compound & symmetry & system & method & remark & result \\
\hline
BeCdGe2P4 & I-4, No. 82 & missing beryllium atom & r2SCAN with HSE06 band edges & further charges may be stable & (+1/0) CTL above the VBM 0.17 eV; (+1/0) CTL below the CBM 1.54 eV; (0/-2) CTL above the VBM 0.71 eV; (0/-2) CTL below the CBM 1.01 eV \\
Tl2PbZrS4 & C2/c, No. 15 & - & HSE06 + spin-orbit coupling & - & 600 K conductivity-to-relaxation-time ratio (undoped) 2.4e-05 ×10¹⁸ per Ω m s; 900 K conductivity-to-relaxation-time ratio (undoped) 0.0021 ×10¹⁸ per Ω m s \\
Fr2KBr3 & P-3m1, No. 164 & - & r2SCAN+rVV10 & - & average partial charge on francium by Bader partitioning 0.84 e; average partial charge on potassium by Bader partitioning 0.85 e; average partial charge on bromine by Bader partitioning -0.84 e \\
Pd9PtSb2 & P4/mmm, No. 123 & 121Sb Mössbauer spectrum & r2SCAN meta-GGA & - & chemical isomer shift of antimony with respect to InSb 0.94 mm/s; quadrupole coupling eQV_zz at the Sb site 1.48 mm/s; principal component of the electric field gradient at the antimony site -3.37 ×10²¹ V/m²; EFG asymmetry (Sb) 0.00 \\
KAgPaTe3 & Cmcm, No. 63 & - & r2SCAN+rVV10 & - & formation energy from the elements -0.98 eV per atom \\
BeZnSe2 & Pmc21, No. 26 & - & revPBE0 & - & computed E_gap 4.21 eV \\
Sr2CuO3 & Immm, No. 71 & migration of the strontium vacancy, ion charge: 2, path: the easiest that leads in all three directions & r2SCAN on a learned potential's paths & - & activation energy for migration in all three dimensions 2.44 eV \\
YAg2BiS4 & P2/m, No. 10 & - & r2SCAN meta-GGA & - & band-gap shift per unit pressure -30.7 meV/GPa; computed volumetric deformation potential of the energy gap 2.03 eV; computed direct-gap volume deformation potential aV 0.25 eV; bulk modulus B 66.0 GPa \\
HfTiO4 & P2/c, No. 13 & (010) surface plane, top layer 2 O, then Hf, from the bulk band edges & HSE06 hybrid DFT & - & surface electron affinity χ 4.26 eV \\
C10H4Br2O3 & P21/c & - & r2SCAN+rVV10 & - & Br 4p PDOS per atom integrated over occupied states 5.0; VBM-referenced center of mass of the occupied Br 4p partial DOS -2.15 eV \\
V2Pd & P4/nmm, No. 129 & pressure: 4 GPa & r2SCAN-L & - & computed E_gap 0.00 eV \\
UPSe & P4/nmm & - & r2SCAN meta-GGA & - & principal component of the electric field gradient at the phosphorus site -12.5 ×10²¹ V/m²; EFG asymmetry (P) 0.00; principal component of the electric field gradient at the selenium site -1.81 ×10²¹ V/m²; EFG asymmetry (Se) 0.00 \\
SrPt6Al12 & R-3m & - & r2SCAN meta-GGA & - & Re(ε) at 633 nm 8.1; Im(ε) at 633 nm 25 \\
marcasite-type RuP2 & Pnnm & - & r2SCAN + spin-orbit coupling & The undoped crystal's own electrons and holes change the coefficient by 10 μV/K or more up to 10¹⁸ per cm³ at 600 K and up to 10¹⁹ at 900 K, and the second set's often at heavier doping and lower temperature too. Those values hang on the gap, and on giving electrons and holes the same relaxation time. r2SCAN usually makes a gap too narrow. HSE06 gives these bands a gap of 1.05 eV & Seebeck coefficient S (undoped, DOS scattering, 300 K) 514 μV K⁻¹; Seebeck coefficient S (undoped, DOS scattering, 600 K) 156 μV K⁻¹; Seebeck coefficient S (undoped, DOS scattering, 900 K) -7 μV K⁻¹ \\
NiCu7 & Fm-3m & - & r2SCAN meta-GGA & - & superconducting Tc for a Coulomb pseudopotential of 0.10 0.00 K; superconducting Tc for a Coulomb pseudopotential of 0.16 0.00 K \\
Sb4Se3Te3 & Immm, No. 71 & (010) surface plane, d_slab = 9.1 Å & DFT (PBEsol) & - & density of states within about 0.2 eV of the Fermi energy 0.480 states/eV per atom \\
Li7H5O & Cmcm, No. 63 & - & r2SCAN meta-GGA & - & electron band mass 0.73 mₑ \\
AgCuCl6 & P-1, No. 2 & - & r2SCAN+rVV10 & - & formation energy relative to the convex hull 55 meV per atom; cohesive energy per atom 2.41 eV per atom; crystallographic density Dx 3.09 g/cc \\
IrH7F12 & C2/m, No. 12 & - & r2SCAN+rVV10 & - & formation energy relative to the convex hull 6 meV per atom; cohesive energy per atom 3.39 eV per atom; crystallographic density Dx 3.63 g/cc; ΔHf (incl. SOC) -1.665 eV per atom \\
Ag14AuBi & Amm2, No. 38 & - & r2SCAN meta-GGA & - & average partial charge on silver by Bader partitioning 0.01 e; average partial charge on gold by Bader partitioning -0.45 e; average partial charge on bismuth by Bader partitioning 0.32 e \\
SrNi2V2O8 & I41cd, No. 110 & temp. 300 K & r2SCAN+U & - & intragrain lattice thermal conductivity along a for a grain size of 100 nm 1.5 W/(m K); b-axis lattice thermal conductivity of a single 100 nm grain 1.5 W/(m K); lattice thermal conductivity along the c axis within a single 100 nm grain 2.1 W/(m K) \\
Y2Sc3In2N7 & R3m, No. 160 & -4.5% biaxial strain in (0001), no Poisson relaxation & r2SCAN meta-GGA & - & strain-induced change in total energy 85.48 meV per atom; mean biaxial stress (tension positive) -26.54 GPa \\
pyrochlore calcium pyrotantalate (110) covered by fluorite calcium fluoride (110) & - & - & r2SCAN+rVV10 & - & ideal work of separation (W_sep) 1.03 J/m2; closest atomic contact across the interface 2.10 Å; interface dipole (ID) -0.97 eV \\
Mn2As & Pnma, No. 62 & - & r2SCAN meta-GGA & - & ⟨V_Bader⟩(Mn) 12.4 Å^3; ⟨V_Bader⟩(As) 21.1 Å^3 \\
InGaPSb & Cc, No. 9 & - & PET-OMat-S (machine-learned potential) & - & highest Γ-point phonon frequency of the simulation cell 324.0 1/cm; E_mix (ref. In2PSb and Ga2PSb, both I-42d) 5.973 meV per atom \\
NbSeTe & R3m, No. 160 & - & DFT-LDA & - & formation energy from the elements -0.66 eV per atom \\
Ti3ZnO & Cmcm, No. 63 & - & phonons alone in r2SCAN, at 300 K & - & electron λ_mfp (300 K, r2SCAN, any SOC correction applied) 3.2 nm; phonon-limited electrical resistivity at 300 K (r2SCAN, including any spin-orbit correction) 44.98 μΩ cm \\
SiSe glass (atomic ratio Si:Se = 17:83) & - & - & r2SCAN+rVV10 & a learned potential made the glass & dens. 3.763 g/cc; elastic modulus (E) 11.721 GPa; average number of nearest neighbors per atom 2.340; average bond length d_avg 2.319 Å; formation energy -0.165 eV per atom \\
SrRu2GeAs & I4mm, No. 107 & - & DFT (PBEsol) & - & softest optical mode frequency at q = 0 (negative if unstable) 121.0 1/cm; phonon contribution to the basal-plane electrical resistivity at 300 K 26.80 μΩ cm; phonon-limited resistivity along the c axis at 300 K 15.33 μΩ cm; electron-phonon mass enhancement parameter λ 0.264; mean free path of electrons at 300 K 8.379 nm \\
RhC6N6H3 & P-31m & - & revTPSS & doubtful & electron band mass 2.18 mₑ \\
SrMg2Bi2 & P-3m1 & La on Sr's site, in the growth that favours it most & r2SCAN+rVV10 with HSE06 band edges & - & defect formation energy of the +1 charge state for EF at the valence band edge -0.76 eV; defect formation energy of the 0 charge state for EF at the valence band edge 0.36 eV \\
Mg2MnNi2 & Immm & - & r2SCAN meta-GGA & - & Mn 3d PDOS per atom integrated over occupied states 5.7; Mn 3d-band center vs. EF (occupied states) -2.96 eV; Ni 3d PDOS per atom integrated over occupied states 9.0; Ni 3d-band center vs. EF (occupied states) -1.78 eV \\